{"formula": "alpha-iron(III) oxide", "sg": "R-3c", "case": "start: r²SCAN", "experimental value": "band gap = 2.2 eV (hematite)", "xc": "G0W0 from r2SCAN", "r2SCAN+G0W0 band gap [eV]": 2.40, "minimum direct quasiparticle gap within a single spin channel (G_0W_0, r²SCAN starting point) [eV]": 2.41, "exchange splitting of the conduction band minimum from G0W0 on top of r2SCAN [eV]": 0.00, "spin splitting ΔE_VBM (G₀W₀/r²SCAN) [eV]": 0.00}
{"formula": "perovskite potassium vanadium trifluoride", "sg": "Pm-3m", "case": "start: r²SCAN", "xc": "G0W0 from r2SCAN", "r2SCAN+G0W0 band gap [eV]": 4.83, "minimum direct quasiparticle gap within a single spin channel (G_0W_0, r²SCAN starting point) [eV]": 4.99, "exchange splitting of the conduction band minimum from G0W0 on top of r2SCAN [eV]": 0.00, "spin splitting ΔE_VBM (G₀W₀/r²SCAN) [eV]": 0.00}
{"formula": "KZnCrO3", "sg": "R3m", "case": "start: r²SCAN", "xc": "G0W0 from r2SCAN", "r2SCAN+G0W0 band gap [eV]": 3.70, "minimum direct quasiparticle gap within a single spin channel (G_0W_0, r²SCAN starting point) [eV]": 3.79, "exchange splitting of the conduction band minimum from G0W0 on top of r2SCAN [eV]": 0.11, "spin splitting ΔE_VBM (G₀W₀/r²SCAN) [eV]": 1.21}
{"formula": "ZnVF4", "sg": "I4_1md", "case": "start: r²SCAN", "xc": "G0W0 from r2SCAN", "r2SCAN+G0W0 band gap [eV]": 3.68, "minimum direct quasiparticle gap within a single spin channel (G_0W_0, r²SCAN starting point) [eV]": 3.72, "exchange splitting of the conduction band minimum from G0W0 on top of r2SCAN [eV]": 0.00, "spin splitting ΔE_VBM (G₀W₀/r²SCAN) [eV]": 0.00}
{"formula": "FeTaO4", "sg": "I41md", "case": "start: r²SCAN", "xc": "G0W0 from r2SCAN", "r2SCAN+G0W0 band gap [eV]": 2.78, "minimum direct quasiparticle gap within a single spin channel (G_0W_0, r²SCAN starting point) [eV]": 3.00, "exchange splitting of the conduction band minimum from G0W0 on top of r2SCAN [eV]": 0.00, "spin splitting ΔE_VBM (G₀W₀/r²SCAN) [eV]": 0.00}